Simulation summary

## AcPt3Zn2 in P6/mmm
r²SCAN results
Fermi-level density of states: 0.32 per eV per atom

## BaTe3O8 in No. 15, p-type carriers
HSE06 + SOC results
maximum power factor divided by relaxation time at 300 K: 12 ×10¹⁰ W/(m K² s)
maximum power factor divided by relaxation time at 600 K: 20 ×10¹⁰ W/(m K² s)
maximum power factor divided by relaxation time at 900 K: 22 ×10¹⁰ W/(m K² s)

## WIrO6 in No. 225, point defect Mo_W, substituted fraction x = 1/4
HSE results
remark: doubtful: the cells may be in different spin or electronic states, so their differences needn't come from the stated change
ΔE_sub: -0.05 eV

## Na3VSe4 in No. 215
HSE results
calculated band gap: 2.59 eV

## LaNd3O6 in R-3
r²SCAN results
first-neighbor distance r(Nd–O): 2.33 Å
first-neighbor distance r(La–O): 2.39 Å

## La3Co4Zn2 in No. 12
r²SCAN results
La 5d orbital occupancy per atom: 2.5
centre of gravity of the occupied La 5d states with respect to the Fermi energy: -2.00 eV
La 4f orbital occupancy per atom: 0.2
centre of gravity of the occupied La 4f states with respect to the Fermi energy: -1.49 eV
Co 3d orbital occupancy per atom: 7.8
centre of gravity of the occupied Co 3d states with respect to the Fermi energy: -2.17 eV

## CsRb3K2Bi2 in No. 156
r2SCAN+rVV10 shifted to the HSE06 gap results
RI at 589 nm (polarization ⊥ c): 2.19
refractive index along the c axis at 589 nm: 2.38

## RhSi4As4 in P1
r²SCAN results
reflectance (λ = 450 nm): 45 %
reflectance (λ = 550 nm): 41 %
reflectance (λ = 633 nm): 33 %
reflectance (λ = 650 nm): 32 %

## Dy4BIBr4 in No. 12
r2SCAN+rVV10 results
width of the energy range where the principal components of Re ε differ in sign: 0.61 eV
⟨ε2^inter⟩ (800–2500 nm): 2.1

## Cd2ZnSe2S in No. 36, point defect Li_Zn
r2SCAN+rVV10 with HSE06 band edges results
acceptor ionization energy (0/1-): 0.09 eV
(0/1-) acceptor level below the conduction band: 1.93 eV

## CsMg2Cu2As3 in No. 47, at 0.5 GPa
r²SCAN results
density of states within about 0.2 eV of the Fermi energy: 0.467 states/eV per atom

## Zn6GaAl5 in No. 65
r²SCAN results
ρ × λ (worst axis): 7.76 ×10⁻¹⁶ Ω m²

## Cs2SnO2 in No. 19
r2SCAN+rVV10 results
convex hull distance ΔE_hull: 0.0 meV/atom
cohesive energy: 3.72 eV per atom
ρ_calc: 5.17 g/cm³
formation energy per atom including spin-orbit coupling: -1.578 eV per atom

## NbMnAu2 in No. 123
r²SCAN results
incompressibility: 151 GPa

## InAl2BP4 in No. 8
r²SCAN results
lattice constant a: 14.12 Å
b: 3.767 Å
unit cell dimension c: 6.550 Å

## SrMgRuGa2 in No. 123
r²SCAN results
second-order elastic constant C11: 218 GPa
second-order elastic constant C12: 12.4 GPa
second-order elastic constant C13: 2.8 GPa
second-order elastic constant C33: 172 GPa
second-order elastic constant C44: 6.7 GPa
second-order elastic constant C66: 10.5 GPa